Computed values

Q: What does r2SCAN+rVV10 give for MnZrSe₄ (manganese zirconium selenide) (C2/m) (T = 300 K)?
A: The median speed (heat carriers along the best direction) is 1.9 km/s and the median lifetime (heat carriers along the best direction) is 13 ps.

Task: estimate the r2SCAN+rVV10 result for ZrSnSe₄ (zirconium tin selenide) (Imm2) (T = 300 K).
Answer: median speed (heat carriers along the worst direction) 1.3 km/s and median lifetime (heat carriers along the worst direction) 37 ps

Task: estimate the r2SCAN meta-GGA result for Ti₂O(PO₄)₂ (C2/m) (T = 600 K).
Answer: median speed (heat carriers along the worst direction) 2.4 km/s and median lifetime (heat carriers along the worst direction) 3.1 ps

Task: estimate the r2SCAN+U result for SrFe₃O(PO₄)₃ (P2₁/m) (T = 300 K).
Answer: median speed (heat carriers along the best direction) 2.2 km/s and median lifetime (heat carriers along the best direction) 5.9 ps

Task: estimate the r2SCAN+rVV10 result for I-Cu₂MoS₄ (T = 300 K).
Answer: median speed (heat carriers along the worst direction) 1.4 km/s and median lifetime (heat carriers along the worst direction) 43 ps

Q: What does r2SCAN+rVV10 give for HfSe₃ (hafnium selenide) (P2₁/m) (T = 300 K)?
A: The median speed (heat carriers along the best direction) is 1.9 km/s and the median lifetime (heat carriers along the best direction) is 18 ps.

Task: estimate the r2SCAN meta-GGA result for SrCu3O4 (Cmmm) (at 600 K).
Answer: median speed (heat carriers along the worst direction) 1.9 km/s and median lifetime (heat carriers along the worst direction) 4.1 ps

Q: What does r2SCAN+rVV10 give for BiAl₂Se₄ (bismuth aluminum selenide) (P4/nnc) (T = 600 K)?
A: The median speed (heat carriers along the worst direction) is 1.2 km/s and the median lifetime (heat carriers along the worst direction) is 26 ps.

Q: What does r2SCAN+rVV10 give for CrPS₄ (P1̄) (T = 300 K)?
A: The median speed (heat carriers along the best direction) is 3.2 km/s and the median lifetime (heat carriers along the best direction) is 11 ps.

Q: What does r2SCAN+rVV10 give for CuAsO₄ (C2/m) (T = 300 K)?
A: The median speed (heat carriers along the worst direction) is 1.2 km/s and the median lifetime (heat carriers along the worst direction) is 15 ps.

Task: estimate the r2SCAN meta-GGA result for SrGeTeO₆ (P312) (T = 600 K).
Answer: median speed (heat carriers along the worst direction) 1.9 km/s and median lifetime (heat carriers along the worst direction) 6.2 ps

Q: What does r2SCAN+U give for NaCoPO₄ (P2₁/c) (T = 300 K)?
A: The median speed (heat carriers) is 2.5 km/s.

Task: estimate the r2SCAN meta-GGA result for Sr₂InAlO₅ (strontium indium aluminum oxide) (Cmc2₁) (T = 600 K).
Answer: median speed (heat carriers along the best direction) 2.2 km/s and median lifetime (heat carriers along the best direction) 1.7 ps

Task: estimate the r2SCAN+rVV10 result for AgAuS₂ (silver gold sulfide) (C2/m) (T = 300 K).
Answer: median speed (heat carriers along the worst direction) 0.85 km/s and median lifetime (heat carriers along the worst direction) 10 ps

Q: What does r2SCAN+U give for Ca₂MoF₈ (calcium molybdenum fluoride) (C2/m) (T = 300 K)?
A: The median speed (heat carriers along the best direction) is 2.3 km/s and the median lifetime (heat carriers along the best direction) is 3.1 ps.

Q: What does r2SCAN+rVV10 give for MoTe₂ (molybdenum telluride) (P2₁/m) (T = 600 K)?
A: The median speed (heat carriers along the worst direction) is 1.3 km/s and the median lifetime (heat carriers along the worst direction) is 33 ps.

Q: What does r2SCAN+rVV10 give for HfZr₂Se₆ (hafnium zirconium selenide) (P3̄m1) (T = 600 K)?
A: The median speed (heat carriers along the worst direction) is 1.4 km/s and the median lifetime (heat carriers along the worst direction) is 24 ps.

Task: estimate the r2SCAN meta-GGA result for ordered Mg₀.₈Cd₀.₂S (P3m1) (T = 300 K).
Answer: median speed (heat carriers along the worst direction) 2.6 km/s and median lifetime (heat carriers along the worst direction) 170 ps

Task: estimate the r2SCAN meta-GGA result for SrNb₂O₄ (strontium niobium oxide) (Pbcm) (T = 600 K).
Answer: median speed (heat carriers along the worst direction) 2.9 km/s and median lifetime (heat carriers along the worst direction) 8.0 ps

Q: What does r2SCAN meta-GGA give for ZnGe(PO₄)₂ (C2/m) (T = 300 K)?
A: The median speed (heat carriers) is 3.4 km/s.

Q: What does r2SCAN+rVV10 give for ordered Zr₀.₇₅Ti₀.₂₅S₂ (R3̄m) (T = 300 K)?
A: The median speed (heat carriers along the best direction) is 3.5 km/s and the median lifetime (heat carriers along the best direction) is 21 ps.

Task: estimate the r2SCAN meta-GGA result for RbCr₃S₅ (rubidium chromium sulfide) (C2/m) (T = 600 K).
Answer: median speed (heat carriers along the worst direction) 1.8 km/s and median lifetime (heat carriers along the worst direction) 12 ps

Q: What does r2SCAN+U give for CaNiPt₃O₈ (calcium nickel platinum oxide) (R3̄m) (T = 600 K)?
A: The median speed (heat carriers along the worst direction) is 1.4 km/s and the median lifetime (heat carriers along the worst direction) is 19 ps.

Task: estimate the r2SCAN meta-GGA result for La₂Te₄O₁₁ (C2/c) (T = 600 K).
Answer: median speed (heat carriers along the best direction) 1.7 km/s and median lifetime (heat carriers along the best direction) 2.9 ps